Calculated properties

NaFeSe2 in Pna21; r2SCAN+rVV10; crystallographic density D<sub>x</sub>: 4.01 g cm⁻³; cohesive energy of the solid: 3.60 eV/atom
YRu<sub>3</sub>AlSi in P-6m2, neutral ruthenium on the aluminum site (Ru<sub>Al</sub>), 36-atom simulation cell; PBEsol; DOS within ~0.4 eV of E<sub>F</sub>: 0.934 states/eV per atom